At the r2SCAN+rVV10 level, tetragonal Pb₄HgSe₅ [I4/mmm, tetragonal] shows an interband threshold energy Eib of 1.00 eV, a solar absorptance of an opaque sample of 50 %, a visible transmittance T_vis at a film thickness of 10 nm of 18 %, an energy width ΔE of the hyperbolic window of 0.00 eV and a mean ε2 over 800–2500 nm (interband only, no Drude term) of 2.2.
At the r2SCAN+rVV10 level, Sr3Zn2As4 [C2/m] shows an interband threshold energy Eib of 1.00 eV, a solar absorptance of an opaque sample of 68 %, a visible transmittance T_vis at a film thickness of 10 nm of 48 %, an energy width ΔE of the hyperbolic window of 0.11 eV and a mean ε2 over 800–2500 nm (interband only, no Drude term) of 1.1.